Simulation summary

A fluorine dopant on a sulfur site (F<sub>S</sub>) in rhombohedral CdAlSbS (space group R3m) was studied in r2SCAN+rVV10 with HSE06 band edges, where its transition level above valence band (+1/-1) equals 0.76 eV and its transition level below conduction band (+1/-1) equals 0.28 eV.
Within HSE06, a tellurium-on-bismuth antisite defect (Te<sub>Bi</sub>) in rhombohedral BiSb<sub>3</sub>Te<sub>6</sub> (space group R-3m) is found to have a transition level above valence band (+1/0) of 0.41 eV and a transition level below conduction band (+1/0) of 0.12 eV.
The calcium-tin pair (Ca<sub>Hf</sub>–Sn<sub>Hf</sub>) in baddeleyite-type hafnium(IV) oxide was studied in r2SCAN (remark: some electrons of Ca_Hf–Sn_Hf(-4) may be the host's own), where its transition level above valence band (-2/-4) equals 4.18 eV.
Within r2SCAN+rVV10 with HSE06 band edges, a cadmium-on-tellurium antisite defect (Cd<sub>Te</sub>) in tetragonal CdMoTeO<sub>6</sub> (cadmium telluromolybdate) (space group P-42<sub>1</sub>m) is found to have a transition level above valence band (+2/+1) of 0.75 eV, a transition level below conduction band (+2/+1) of 3.57 eV, a transition level above valence band (+1/0) of 1.53 eV, a transition level below conduction band (+1/0) of 2.79 eV, a transition level above valence band (0/-2) of 1.72 eV and a transition level below conduction band (0/-2) of 2.60 eV.